DFT-PBE gives YbLaCsTe3 (Cmcm) a cell volume V (24 atoms) of 1081 Å³.
rVV10 predicts that C13H17I2N5O2Pt (P-1) has a cell volume V of 963.2 Å³, a number of atoms in the cell of 80 and a volume per atom of 12.04 Å³.
DFT-r2SCAN predicts that MoSn3Zn4P16O48 (P1) has a cell volume V of 1004 Å³, a number of atoms in the cell of 72 and a volume per atom of 13.94 Å³.
DFT-PBEsol gives TiCr3Al2 (P4/mmm) a cell volume V of 82.15 Å³ and a number of atoms in the cell of 6.